Computed values

At the r²SCAN+U level, tetragonal FeCrTeO6 (P4_2nm) (calculated at 300 K) shows a phononic part of the thermal conductivity for heat flow along the crystallographic a axis of 24 W/m·K, a LTC along the b-axis of 24 W/m·K and a lattice thermal conductivity along the c axis of 27 W/m·K.